Computed values

Within r2SCAN meta-GGA, Al₃O₄F (Cc) is found to have a nearest neighbours (Al–O) of 1.76 Å and a nearest neighbours (Al–F) of 1.87 Å.
BiVO(PO₄) (P-1) was studied in r²SCAN+U, where its nearest neighbours (P–O) equals 1.52 Å, its nearest neighbours (Bi–O) equals 2.12 Å and its nearest neighbours (V–O) equals 2.12 Å.
Sc₄SnAsSe₂ (P2/m) was studied in r2SCAN meta-GGA, where its nearest neighbours (Sc–As) equals 2.74 Å, its nearest neighbours (Sc–Se) equals 2.76 Å and its nearest neighbours (Sc–Sn) equals 2.81 Å.
Ag2BrF2 (Immm) was studied in r2SCAN meta-GGA, where its nearest neighbours (Ag–F) equals 2.27 Å and its nearest neighbours (Ag–Br) equals 2.64 Å.